Computed values

When TaSnSe2 (P-6m2) is calculated with LAK, the cell volume V (4 atoms) is 100.3 Å³ and the volume per atom is 25.07 Å³.
We ran r²SCAN on Sc2GaN3 (I4/mmm) and found that its unit cell volume (Z = 2) is 130.8 Å³ and its volume per atom is 10.90 Å³.